First-principles data

When monoclinic O6Sn3W (C2/c) is calculated with r2SCAN+rVV10, the cell volume is 1292 Å³ and the number of formula units Z is 8.

We ran BLYP on trigonal Al3AsBiSb (P3m1) and found that its unit cell volume is 181.2 Å³, its number of atoms in the cell is 6 and its volume per atom is 30.20 Å³.

We ran PBEsol on anti-CdI2-type ditantalum carbide and found that its unit cell volume (Z = 1) is 40.91 Å³ and its volume per atom is 13.64 Å³.

When trigonal MoN2V (P3m1) is calculated with SevenNet-l3i5 (machine-learned potential), the cell volume is 76.53 Å³ and the number of atoms in the cell is 8.

We ran SevenNet-l3i5+D3(BJ) (machine-learned potential) on orthorhombic InMg2N4Sb (Pmn21) and found that its cell volume is 223.1 Å³, its number of atoms in the cell is 16 and its volume per atom is 13.94 Å³.

When CdIrCl6 (C2) is calculated with r2SCAN+rVV10, the unit cell volume is 389.9 Å³ and the number of formula units Z is 2.

When tetragonal elemental tin (I4/mmm) is calculated with PBE, the volume of the conventional unit cell (8 atoms) is 315.7 Å³.

We ran r²SCAN on tetragonal Ga4La2Pt3Ru (P-4m2) and found that its unit-cell volume is 192.9 Å³ and its number of formula units Z is 1.